Computed values

1. Tm3Fe2Ge3 (Cmcm): DFT (r2SCAN) (remark: 4f moments left out) volume scaling exponent of the magnetic moment 0.89, bulk modulus of elasticity 96.4 GPa
2. AuBi2Cs3Rb2 (R-3m, no. 166): r2SCAN shifted to the HSE06 gap+SOC long-wavelength index of refraction 2.80, optical permittivity ε_opt 7.84, optical constant n at 589 nm 3.41, birefringence in the long-wavelength limit 0.569, optical birefringence at 589 nm 0.999, direct absorption onset at α = 1 μm⁻¹ 1.26 eV
3. GePt (C2/m, no. 12): DFT (r2SCAN) density of electronic states at ε_F 0.27 per eV per atom
4. double perovskite IrLa2NiO6: r2SCAN+U cell volume per atom 12.4 Å3/atom
5. Zn2Si2AsP3 (C2), Al on Si's site, in the growth that favours it most: r2SCAN with HSE06 band edges defect formation energy of the 0 charge state for E_F at the valence band edge 1.01 eV, defect formation energy of the -1 charge state for E_F at the valence band edge 1.05 eV
6. CdBeS2 (Pmc21), S migration by the interstitial mechanism, path: the easiest: HSE06 on a learned potential's paths barrier height for migration 0.68 eV
7. Pd4Pt4Zr (Cm, no. 8): DFT (PBEsol) polycrystalline P-wave velocity 4.660 km s⁻¹, v_t (polycrystal) 2.284 km s⁻¹, Debye temperature from elastic wave velocities 308.2 K
8. NbMoAl6 (C2/m), (010) surface, 9.7 Å film: hybrid DFT (HSE06) (remark: doubtful: it includes the strain energy of another functional's geometry) surface energy γ 1.95 J/m^2
9. S2Se (P1, no. 1): r2SCAN+rVV10 and r2SCAN highest thickness-shear piezoelectric coupling K² 1.7 %, largest thin-film piezoelectric coefficient e_31,f 0.08 C/m2, largest energy harvesting figure of merit e_31,f²/ε 0.2 GPa
10. ordered ZnTe0.25Se0.75 (P-43m, no. 215), negative charge carriers (e⁻): HSE06+SOC Seebeck coefficient at 300 K and a carrier concentration of 1e+18 cm⁻³ -246 uV/K, Seebeck coefficient at 300 K and a carrier concentration of 1e+19 cm⁻³ -89 uV/K, Seebeck coefficient at 300 K and a carrier concentration of 1e+20 cm⁻³ -24 uV/K
11. Ba3C3CoN3 (P6_3/m, no. 176), at 300 kelvin: DFT (r2SCAN) a-axis phonon thermal conductivity κ_ph 2.1 W/m-K, phonon thermal conductivity along b 2.1 W/m-K
12. ordered Mg0.4Cd0.6Te0.2S0.8 (I-4m2, no. 119), Li substituting for Cd, on the 2a site, fractional coordinates 0, 0, 0: r2SCAN+rVV10 with HSE06 band edges acceptor ionization energy (0/-1) 0.11 eV, (0/-1) level's depth below the conduction band minimum 1.66 eV
13. CrNbSe5 (P2_1/m, no. 11), (101) face, top layer Se, then Se, Se and Se: r2SCAN+rVV10 surface energy γ 0.34 J/m^2
14. alpha-Al11La3: DFT (r2SCAN) real permittivity ε′ at 633 nm -7.3, ε_2 at 633 nm 27
15. AgTe2Y (P-42_1m, no. 113), Y vacancy, growth conditions giving the lowest defect formation energy: r2SCAN+rVV10 with HSE06 band edges E_form (E_F at midgap) 0.62 eV
16. O8P2SrZr (P-1, no. 2), N substituting for O, crystallographic site 2i, (x, y, z) = (0.19, 0.42, 0.97): hybrid DFT (HSE06) (+3/+2) level relative to the valence band maximum 0.46 eV, (+3/+2) level's depth below the conduction band minimum 5.63 eV, acceptor ionization energy (0/-1) 2.08 eV, (0/-1) level's depth below the conduction band minimum 4.01 eV